{"formula": "Ga₂Nb₃O₈", "sg": "P6₃mc", "xc": "r2SCAN meta-GGA", "unit-cell volume (Z = 2) [Å³]": 293.5}
{"formula": "Ba₂Pb₂As₂O", "sg": "I4/mmm", "xc": "MACE-MPA-0 (machine-learned potential)", "unit-cell volume (Z = 2) [Å³]": 416.4}
{"formula": "PtAl₆Si₂", "sg": "P6̄2m", "xc": "rVV10", "unit-cell volume [Å³]": 150.2, "number of formula units Z": 1}
{"formula": "Sc₂Ni₂S₇", "sg": "Fd3̄m", "xc": "PET-OMAD-S (machine-learned potential)", "unit-cell volume [Å³]": 1487, "number of atoms in the cell": 88}
{"formula": "W2V2CN3", "sg": "Cmmm", "xc": "r2SCAN+rVV10", "unit-cell volume (16 atoms) [Å³]": 152.1}
{"formula": "rock-salt NbC", "sg": "Fm-3m", "xc": "DFT (PBEsol)", "unit-cell volume (Z = 4) [Å³]": 88.10}
{"formula": "HgMn₃SeTe₃", "sg": "P3m1", "xc": "HSE06 hybrid DFT", "remark": "not the ground state", "unit-cell volume [Å³]": 254.5, "number of atoms in the cell": 8, "volume per atom [Å³]": 31.81}
{"formula": "Cd₃Ag₃Sn₂", "sg": "Pmm2", "xc": "PET-MAD-S 1.6 (machine-learned potential)", "remark": "doubtful: it relaxed to a cell whose proportions differ from the given one's by over 8%", "unit-cell volume [Å³]": 167.9, "number of formula units Z": 1}
{"formula": "ε-Ti2N", "sg": "P42/mnm", "xc": "PET-MAD-S 1.6 (machine-learned potential)", "unit-cell volume [Å³]": 73.75, "number of atoms in the cell": 6, "volume per atom [Å³]": 12.29}
{"formula": "B₅C₆N₅", "sg": "Cc", "xc": "r2SCAN meta-GGA", "unit-cell volume [Å³]": 1197, "number of formula units Z": 8, "volume per atom [Å³]": 9.350}
{"formula": "InAlO₃", "sg": "I4/mcm", "xc": "AM05", "unit-cell volume (20 atoms) [Å³]": 199.1}
{"formula": "Ti5(CN2)N5", "sg": "Pmmm", "xc": "r2SCAN meta-GGA", "unit-cell volume [Å³]": 155.5, "number of formula units Z": 1}
{"formula": "CdHgSeTe", "sg": "R3m", "xc": "DFT (PBEsol)", "unit-cell volume (hexagonal axes) [Å³]": 378.3, "number of formula units Z": 3}
{"formula": "FeCoPtPd", "sg": "Pmmm", "xc": "EAM (force field)", "unit-cell volume [Å³]": 51.86, "number of atoms in the cell": 4}
{"formula": "HfTaSe", "sg": "P4/nmm", "xc": "optB86b-vdW", "unit-cell volume [Å³]": 118.1, "number of atoms in the cell": 6}
{"formula": "Sr₄InAl", "sg": "P1̄", "xc": "r2SCAN meta-GGA", "unit-cell volume [Å³]": 499.6, "number of atoms in the cell": 12}
{"formula": "Pt₄Ag₄MgPb₃", "sg": "Pmm2", "xc": "DFT-LDA", "unit-cell volume [Å³]": 223.6, "number of atoms in the cell": 12}
{"formula": "InVO4", "sg": "P21/c", "xc": "r2SCAN meta-GGA", "unit-cell volume [Å³]": 271.9, "number of formula units Z": 4}
{"formula": "La₃GaO", "sg": "Pm3̄m", "xc": "LDA+U", "unit-cell volume [Å³]": 117.3, "number of atoms in the cell": 5}
{"formula": "In4N2PAs", "sg": "Pm", "xc": "PET-OMAD-S (machine-learned potential)", "unit-cell volume [Å³]": 166.0, "number of formula units Z": 1}
{"formula": "TaWN", "sg": "P3m1", "xc": "vdW-DF-cx", "unit-cell volume [Å³]": 38.31, "number of formula units Z": 1}
{"formula": "CNH₆F", "sg": "R3m", "xc": "DFT-LDA", "unit-cell volume (hexagonal axes) [Å³]": 205.2, "number of formula units Z": 3, "volume per atom [Å³]": 7.601}
{"formula": "WMo₃S₆Se₂", "sg": "Pm", "xc": "r2SCAN+D3(BJ)", "unit-cell volume [Å³]": 222.8, "number of formula units Z": 1}
{"formula": "NiCuAl₂", "sg": "Cm", "xc": "DFT (PBE)", "unit-cell volume (8 atoms) [Å³]": 102.8, "volume per atom [Å³]": 12.86}
{"formula": "B₂AsSb", "sg": "P4̄m2", "xc": "DFT (PBEsol)", "unit-cell volume (Z = 1) [Å³]": 62.45}
{"formula": "YNi₂In₄", "sg": "I4/mmm", "xc": "SCAN+rVV10", "unit-cell volume [Å³]": 266.4, "number of formula units Z": 2, "volume per atom [Å³]": 19.03}
{"formula": "Sb₂Se₂Te", "sg": "R3m", "xc": "DFT-LDA", "unit-cell volume (hexagonal axes) [Å³]": 410.4, "number of formula units Z": 3, "volume per atom [Å³]": 27.36}
{"formula": "Ta₃NbW", "sg": "C2/m", "xc": "r2SCAN meta-GGA", "unit-cell volume (Z = 4) [Å³]": 350.0}
{"formula": "Sc3Pt3Sn2", "sg": "P63/mcm", "xc": "r2SCAN meta-GGA", "unit-cell volume [Å³]": 321.1, "number of formula units Z": 2}
{"formula": "VTa₈", "sg": "I4/mmm", "xc": "DFT (PBEsol)", "unit-cell volume [Å³]": 309.4, "number of atoms in the cell": 18, "volume per atom [Å³]": 17.19}
{"formula": "In₃BN₄", "sg": "P3m1", "xc": "DFT (PBEsol)", "unit-cell volume [Å³]": 105.2, "number of atoms in the cell": 8, "volume per atom [Å³]": 13.14}
{"formula": "Re₂Ti₂S₃Te₅", "sg": "P3m1", "xc": "r2SCAN+rVV10", "unit-cell volume [Å³]": 281.3, "number of formula units Z": 1, "volume per atom [Å³]": 23.44}